1. scandium(III) selenide (Sc2Se3) (C2/m, no. 12), calculated at 600 K: r2SCAN cubic forces at classical thermal displacements percent of harmonic 25, four phonon percent of heat carrying phonons scattering 8, tunnelling percent of conductivity 11
2. Bi2O5Te (Aem2, no. 39), Te_{Bi} center, 4c position, (x, y, z) = (0.12, 0.25, 0), growth chemical potentials minimizing the defect's E_form: r2SCAN+rVV10 with HSE06 band edges (remark: further charges may be stable) formation energy with Fermi level in mid gap -0.40 eV
3. platinum silicide Pt6Si5 (P21/m, no. 11): r2SCAN ratio of the second-greatest to the greatest of the three principal plasma energies 0.59, share of sunlight that a flat surface absorbs 50 %, transmittance of daylight through a film 10 nm thick 23 %, plasmonic quality −ε1/ε2 at 633 nm 0.00, reflectance at 633 nm 49 %, contrast of the reflectance between polarisations at 633 nm 5 points
4. beta-Si3N4 (P63/m), Ge on Si's site next to interstitial O: HSE06 net spin moment (charge 0) 0 μB
5. Hf-Zn-Al compound Hf2ZnAl2 (C2/m, no. 12): r2SCAN unscreened plasma energy of free electrons 3.09 eV, least unscreened plasma energy over polarisations 2.52 eV, lowest plasmon 15.99 eV, sunlight absorbed by an opaque piece 46 %, daylight through a 10 nm film 26 %, width of hyperbolic range 0.00 eV
6. LaBiO4 (C2/c): r2SCAN rms displacement at 298 K (La, a) 0.069 Å, rms displacement at 298 K (La, b) 0.069 Å, rms displacement at 298 K (La, c) 0.075 Å, rms displacement at 298 K (Bi, a) 0.064 Å, rms displacement at 298 K (Bi, b) 0.070 Å, rms displacement at 298 K (Bi, c) 0.058 Å
7. barium magnesium bismuth fluoride BaMgBiF (P4/nmm, no. 129), positive charge carriers (holes): HSE06 + SOC Seebeck coefficient at 600 K (doping 1e+18 per cm³) 521 μV/K, Seebeck coefficient at 600 K (doping 1e+19 per cm³) 324 μV/K, Seebeck coefficient at 600 K (doping 1e+20 per cm³) 139 μV/K, Seebeck coefficient at 600 K (doping 1e+21 per cm³) 68 μV/K
8. Ni3Ru3Ge2Si2 (Cm, no. 8), -1% isotropic strain within the (010) plane: PBEsol density of states within about 0.2 eV of the Fermi level 0.680 states/eV per atom, energy relative to the unstrained cell 1.929 meV/atom, mean in-plane stress, positive in tension -2.319 GPa
9. MnAgBrCl6 (C2, no. 5): r2SCAN+U+rVV10 electron mass (along a) 2.8 m_e, electron mass (along b) 12 m_e
10. Ge2Si (I4/mmm), started as I4/mmm: SCAN volume 19 Å³/atom
11. DyNiB4 (I4/mmm): r2SCAN (remark: without LO-TO splitting) highest zone-center phonon frequency 1142 cm-1
12. Cr2SeS3 (P3m1, no. 156), calculated at 300 K: r2SCAN+rVV10 frequency below which heat is carried in 100 nm grains (50%) 107 cm-1, frequency below which heat is carried in 100 nm grains (90%) 187 cm-1
13. lanthanum gold antimonide LaAuSb (Cm, no. 8): HSE06 calculated band gap with spin-orbit coupling 0.00 eV
14. zincblende gallium arsenide (F-43m, no. 216), vacancy-assisted diffusion of substitutional Ca on Ga sites, q=-4: HSE06 (remark: The guest and the vacancy have formal charges of one sign, so they may repel, and be kept together only by the definition; The r2SCAN search in 216 sites also met a path whose top is at only about 1.9 eV; The lowest form's or the saddle's largest moves, in the smaller cell and then in HSE06, add up to over 0.8 Å, so HSE06's value is less sure) migration barrier (in all three dimensions) 2.09 eV
15. non-crystalline Sb–Se–S (5 at.% Sb, 61 at.% Se and 34 at.% S): r2SCAN+rVV10 (remark: a learned potential made the glass; this method failed its lab check; its conductivities tend to be low) Allen-Feldman thermal conductivity (100 K) 0.122 W/(m K), Allen-Feldman thermal conductivity (150 K) 0.127 W/(m K), Allen-Feldman thermal conductivity (200 K) 0.129 W/(m K), Allen-Feldman thermal conductivity (250 K) 0.130 W/(m K), Allen-Feldman thermal conductivity (400 K) 0.131 W/(m K), Allen-Feldman thermal conductivity (500 K) 0.131 W/(m K)
16. Zr5Si3Sb (P63/mcm, no. 193): r2SCAN nearest neighbours (Zr–Si) 2.70 Å, nearest neighbours (Zr–Sb) 2.82 Å, nearest neighbours (Zr–Zr) 2.89 Å
17. In2Ag2GeSe6 (Cc, no. 9): PBEsol formation energy -0.3 eV/atom
18. niobium boride Nb2B3 (Cmcm, no. 63): r2SCAN, from the Fermi surface mean plasma frequency 5.55 eV
19. ZrB12 (110) [Fm-3m] on top of HfO2 (110) [Fm-3m]: r2SCAN+rVV10 (remark: this method failed a lab check: work of separation) work of separation 2.59 J/m²
20. thallium silver fluoride TlAg5F6 (C2/m, no. 12): r2SCAN hole mass (along [10−1]) 0.89 m_e, hole mass (at 6° from [101]) 4.7 m_e, hole mass (along b) 12 m_e
21. indium(III) sulfide (In2S3) (R-3c, no. 167), Va_{In} center, at the chemical potential limit most favorable to the defect: r2SCAN with HSE06 band edges formation energy with Fermi level at valence band top (charge +3) -0.52 eV, formation energy with Fermi level at valence band top (charge +2) 0.14 eV, formation energy with Fermi level at valence band top (charge +1) 0.88 eV, formation energy with Fermi level at valence band top (charge -1) 3.44 eV, formation energy with Fermi level at valence band top (charge -2) 5.54 eV, formation energy with Fermi level at valence band top (charge -3) 6.06 eV
22. yttrium ruthenium rhodium boride YRu2RhB2 (Cmmm, no. 65): revTPSS (remark: doubtful: it includes the strain energy of another functional's geometry) formation energy -0.6 eV/atom
23. Mn-Pd-Cu compound MnPd4Cu4 (I4/mmm, no. 139): r2SCAN formation energy -0.2 eV/atom
24. Zr-Ru-Ga compound Zr3Ru2Ga4 (C2/m, no. 12): r2SCAN (remark: metallic, and in good metals electrons carry most of the heat) bulk over shear modulus 2.53, longitudinal sound speed 5.07 km/s, transverse sound speed 2.58 km/s, mean sound speed 2.89 km/s, Debye temperature 332 K, minimum lattice thermal conductivity 0.84 W/(m K)